Calculated properties

Crystal	Space group	Case	Method	Remark	Result
Ba$_2$O$_3$Zn	C2/c, No. 15	holes in the valence band	HSE06 + spin-orbit coupling	The holes are so heavy that they may hop rather than move in bands, which the calculation assumes	S (300 K, doping 1e+18 cm⁻³) 755 μV K⁻¹; S (300 K, doping 1e+19 cm⁻³) 556 μV K⁻¹; S (300 K, doping 1e+20 cm⁻³) 359 μV K⁻¹; S (300 K, doping 1e+21 cm⁻³) 169 μV K⁻¹
HfPtSi$_2$	Cmcm, No. 63	-	r2SCAN	-	principal EFG component V$_{zz}$ at the Hf site -6.59 ×10²¹ V/m²; absolute value of eQV_zz/h at the hafnium nucleus 537 MHz; highest Hf NQR frequency 108 MHz
CGd$_2$I	P6$_3$/mmc, No. 194	-	r2SCAN	-	modulus of rigidity 44.8 GPa; Young's modulus 110 GPa; Poisson ratio 0.23; D$_{calc}$ 7.98 g cm⁻³; bulk modulus of elasticity 66.4 GPa; universal elastic anisotropy index 0.05
B33 HfPt	Cmcm	-	r2SCAN	-	λ$_e$-ph 0.28; Σλ_ν/λ for the three lowest phonon branches (ν = 1–3) 48 %; superconducting transition temperature 0.00 K; superconducting critical temperature T$_c$ (anisotropic calculation) 0.00 K; electronic specific heat coefficient γ including electron-phonon enhancement 2.4 mJ/(K² mol of formula units); density of states at the Fermi level for both spins 0.39 per eV per atom
AgCdCuSe$_4$Si	I$\bar{4}$, No. 82	at 300 K	r2SCAN	-	κ$_L$ along a 1.2 W/(m K); lattice contribution to the b-axis thermal conductivity 1.2 W/(m K); LTC along the c-axis 0.99 W/(m K)
As$_2$BiSc$_6$Te$_3$	C2/m, No. 12	-	r2SCAN	-	absolute value of eQV_zz/h at the arsenic nucleus 10.8 MHz; highest As NQR frequency 5.40 MHz
AgGaSe$_4$Sn	I$\bar{4}$, No. 82	-	r²SCAN+rVV10	-	bulk modulus of elasticity 34.0 GPa
Ca8N2P2TeSe	Amm2	-	BEEF-vdW	-	enthalpy of formation -1.27 eV/atom
monoclinic HfO$_2$	P2$_1$/c, No. 14	C atom occupying an O lattice site next to an In atom occupying a Hf lattice site	HSE06	shallow levels aren't counted	lowest stable charge state q$_{min}$ -3 e
Ir$_4$Ni	Immm, No. 71	-	PBEsol	-	lowest zone-centre optic mode frequency (negative when imaginary) 106.6 1/cm
NH$_4$Ni(HCO$_2$)Cl$_2$	C2/c, No. 15	-	r²SCAN+U+rVV10	-	nitrogen phonon band centre 617 1/cm; hydrogen phonon band centre 1704 1/cm; nickel phonon band centre 187 1/cm; carbon phonon band centre 916 1/cm; oxygen phonon band centre 498 1/cm; chlorine phonon band centre 175 1/cm
GaPtTi$_2$	P4/mmm, No. 123	-	r2SCAN	-	absolute value of the spin moment μ$_S$ at the Ti site (SOC included) 0.55 Bohr magnetons